DFT results

When MgInBr3 in Pnma is calculated with PET-OMAD-S (machine-learned potential), the unit cell volume is 553.9 Å³ and the number of atoms in the cell is 20. When L10 PtFe in P4/mmm, tetragonal is calculated with PBEsol, the unit cell volume (2 atoms) is 26.79 Å³ and the volume per atom is 13.40 Å³. We ran PBEsol on monoclinic AlAuTe2 in Cm, monoclinic and found that its unit cell volume is 241.3 Å³ and its number of atoms in the cell is 8. When LuBeGe in P-6m2 is calculated with r2SCAN+rVV10, the unit cell volume (3 atoms) is 49.95 Å³. We ran r2SCAN+rVV10 on monoclinic InCdAgSe3 in Cm, monoclinic and found that its unit cell volume (Z = 2) is 334.8 Å³. We ran PBEsol on orthorhombic Pb4N2Se in Cmcm, orthorhombic and found that its unit cell volume is 611.7 Å³ and its number of atoms in the cell is 28. When rhombohedral In2Hf3 in R-3m, rhombohedral is calculated with r2SCAN, the unit cell volume (hexagonal axes, 15 atoms) is 323.9 Å³. When monoclinic Sn3Zr2Se10 in C2/m, monoclinic is calculated with PBE+D3(BJ), the unit cell volume (Z = 2) is 757.1 Å³. We ran HSE06 on rhombohedral RuTiMn2O6 in R3, rhombohedral and found that its unit cell volume (hexagonal axes, 30 atoms) is 327.0 Å³. When trigonal IrRu in P-3m1, trigonal is calculated with PBEsol, the unit cell volume (4 atoms) is 54.76 Å³. We ran PBEsol on orthorhombic Ni3Ti2 in Cmcm, orthorhombic and found that its unit cell volume (20 atoms) is 248.3 Å³. When triclinic Pt3Co3Ru3V2Ta in P-1, triclinic is calculated with optPBE-vdW, the unit cell volume is 163.7 Å³ and the number of formula units Z is 1. When tetragonal NiLaSi in I41md, tetragonal is calculated with PBE, the unit cell volume (Z = 4) is 246.2 Å³. We ran r2SCAN+rVV10 on CaSnO3 in R-3 and found that its unit cell volume (hexagonal axes, 30 atoms) is 397.4 Å³. When tetragonal Ga2Te5 in I4/m, tetragonal is calculated with r2SCAN+rVV10, the unit cell volume is 439.6 Å³ and the number of atoms in the cell is 14. When rhombohedral GeSe is calculated with r2SCAN+rVV10, the unit cell volume (hexagonal axes) is 137.8 Å³ and the number of formula units Z is 3. When cubic PbSnSr6NF in F-43m, cubic is calculated with HSE06, the unit cell volume is 1150 Å³, the number of formula units Z is 4 and the volume per atom is 28.74 Å³. We ran LDA on tetragonal ordered Sn0.5Ge0.5Se in P4/mmm, tetragonal and found that its unit cell volume (4 atoms) is 93.79 Å³. When monoclinic Be3LiNa2As3 in C2, monoclinic is calculated with r2SCAN+rVV10, the unit cell volume (Z = 2) is 319.7 Å³. We ran PET-OMat-S (machine-learned potential) on trigonal ordered Mg0.5Hg0.5O in P3m1, trigonal and found that its unit cell volume is 60.13 Å³ and its number of atoms in the cell is 4. When cubic MoO3 is calculated with PBEsol, the unit cell volume is 54.40 Å³ and the number of formula units Z is 1. When orthorhombic BaTe2O6 in Cmcm, orthorhombic is calculated with PBE, the unit cell volume (Z = 4) is 554.4 Å³. When orthorhombic NbLiO3 in Amm2, orthorhombic is calculated with LDA, the unit cell volume is 120.3 Å³, the number of atoms in the cell is 10 and the volume per atom is 12.03 Å³. We ran HSE06 on BaZrNb2O8 in P-3m1 and found that its unit cell volume is 218.7 Å³ and its number of formula units Z is 1. We ran LDA on hexagonal TiO2 in P6222, hexagonal and found that its unit cell volume is 171.8 Å³ and its number of atoms in the cell is 9. We ran SevenNet-l3i5 (machine-learned potential) on tetragonal GaNi5P in P4/mmm, tetragonal and found that its unit cell volume is 81.02 Å³, its number of atoms in the cell is 7 and its volume per atom is 11.57 Å³. We ran PBE on delafossite CuAlO2 in R-3m and found that its unit cell volume (hexagonal axes, 12 atoms) is 123.1 Å³. When hexagonal Hg3AsS4Cl in P63mc, hexagonal is calculated with optB86b-vdW, the unit cell volume (Z = 2) is 438.1 Å³. We ran r2SCAN+rVV10 on trigonal InPbTlCl6 in P312, trigonal and found that its unit cell volume is 283.9 Å³ and its number of formula units Z is 1. We ran r2SCAN on trigonal CuSrK2 in P-3m1, trigonal and found that its unit cell volume (Z = 2) is 402.3 Å³. When NbOsRh2 in C2/m is calculated with HSE06, the unit cell volume (8 atoms) is 114.8 Å³ and the volume per atom is 14.36 Å³. We ran r2SCAN on monoclinic Cs6Ge2O7 in P21/c, monoclinic and found that its unit cell volume is 700.5 Å³ and its number of formula units Z is 2.